{"compound": "TeF4", "space_group": "P212121", "system": "(102) surface, ending in F over 2 F, F and Te2F3", "method": "r2SCAN+rVV10", "filled surface states above valence top [eV]": 0.14, "tensile surface stress averaged over directions [N/m]": 0.0}
{"compound": "3C-silicon carbide", "space_group": "F-43m, cubic", "system": "(110) surface, terminated by SiC over SiC", "method": "r²SCAN", "filled surface states above valence top [eV]": 0.54, "empty surface states below conduction bottom [eV]": 0.57, "tensile surface stress averaged over directions [N/m]": -0.8}
{"compound": "TaInF₆", "space_group": "Fm-3m, cubic", "system": "(110) surface, terminated by 2 F over InTaF₂", "method": "r²SCAN", "filled surface states above valence top [eV]": 0.50, "tensile surface stress averaged over directions [N/m]": 0.3}
{"compound": "BiMgBaF", "space_group": "P4/nmm, tetragonal", "system": "(102) surface, terminated by MgF over Bi", "method": "r2SCAN+rVV10", "filled surface states above valence top [eV]": 0.27, "tensile surface stress averaged over directions [N/m]": 0.5}
{"compound": "WGd₂O₆", "space_group": "P2₁2₁2₁, orthorhombic", "system": "(120) surface, terminated by a half-occupied layer of O over a half-occupied layer of O and O", "method": "r²SCAN", "filled surface states above valence top [eV]": 0.73, "tensile surface stress averaged over directions [N/m]": 1.4}
{"compound": "goethite (iron oxyhydroxide)", "system": "(100) surface, terminated by O over H", "method": "r2SCAN+U", "filled surface states above valence top [eV]": 0.19, "tensile surface stress averaged over directions [N/m]": 0.7}
{"compound": "orthorhombic perovskite calcium zirconate", "system": "(001) surface, terminated by 2 O over O", "method": "r²SCAN", "filled surface states above valence top [eV]": 0.21, "tensile surface stress averaged over directions [N/m]": 2.6}
{"compound": "Mo₂Zn₃O₉", "space_group": "P2₁/m, monoclinic", "system": "(010) surface, terminated by a half-occupied layer of Zn over 2 O", "method": "r²SCAN", "filled surface states above valence top [eV]": 0.17, "empty surface states below conduction bottom [eV]": 0.34, "tensile surface stress averaged over directions [N/m]": 0.2}
{"compound": "rorisite (calcium fluorochloride)", "space_group": "P4/nmm, tetragonal", "system": "(103) surface, terminated by CaCl over F", "method": "r²SCAN", "filled surface states above valence top [eV]": 0.66, "empty surface states below conduction bottom [eV]": 0.31, "tensile surface stress averaged over directions [N/m]": 0.5}
{"compound": "yttrium pentaphosphate (YP₅O₁₄)", "space_group": "C2/c, monoclinic", "system": "(11-1) surface, terminated by O over a half-occupied layer of O, 2 O and PO", "method": "r²SCAN", "filled surface states above valence top [eV]": 1.49, "empty surface states below conduction bottom [eV]": 1.45, "tensile surface stress averaged over directions [N/m]": 0.6}
{"compound": "Sr₆YGaB₆O₁₈", "space_group": "R-3, rhombohedral", "system": "(31-42) surface, terminated by Sr (out of Sr₃B₃O₄) over O, a half-occupied layer of O, a half-occupied layer of O, Sr₂B₃O₄ (out of Sr₃B₃O₄) and 2 O", "method": "r²SCAN", "filled surface states above valence top [eV]": 1.18, "empty surface states below conduction bottom [eV]": 0.86, "tensile surface stress averaged over directions [N/m]": 0.2}
{"compound": "orthorhombic-I zirconia", "system": "(121) surface, terminated by O over 4 O", "method": "r²SCAN", "filled surface states above valence top [eV]": 0.35, "tensile surface stress averaged over directions [N/m]": 3.6}
{"compound": "calcium metavanadate (CaV₂O₆)", "space_group": "C2/m, monoclinic", "system": "(010) surface, terminated by CaV₂O₆ over CaV₂O₆", "method": "r²SCAN", "filled surface states above valence top [eV]": 0.28, "tensile surface stress averaged over directions [N/m]": 0.8}
{"compound": "tantalum pentoxide (Ta₂O₅)", "space_group": "C2/m, monoclinic", "system": "(010) surface, terminated by Ta₂O₅ over Ta₂O₅", "method": "r²SCAN", "filled surface states above valence top [eV]": 0.42, "tensile surface stress averaged over directions [N/m]": 3.8}
{"compound": "calcium molybdate (CaMoO₄)", "space_group": "I4₁/amd, tetragonal", "system": "(110) surface, terminated by 2 O over CaMo", "method": "r²SCAN", "filled surface states above valence top [eV]": 0.26, "tensile surface stress averaged over directions [N/m]": 1.1}
{"compound": "SnSr₂S₄", "space_group": "Ama2, orthorhombic", "system": "(100) surface, terminated by a half-occupied layer of Sr over S", "method": "r2SCAN+rVV10", "filled surface states above valence top [eV]": 0.31, "tensile surface stress averaged over directions [N/m]": 0.0}